Simulation summary

orthorhombic Ti₂PbBaO₆ in Pmm2, #25 | LAK | volume of the unit cell: 136.3 Å³ | number of formula units Z: 1 | volume per atom: 13.63 Å³
rhombohedral ordered InP₀.₄As₀.₆ in R3m, #160 | optB88-vdW | unit cell volume (hexagonal axes, 30 atoms): 857.3 Å³
orthorhombic Zn₃SiO in Imma, #74 | PBEsol | unit cell volume (20 atoms): 291.1 Å³
monoclinic CuLiO₂ in C2/m, #12 | PBEsol | unit cell volume (Z = 2): 74.43 Å³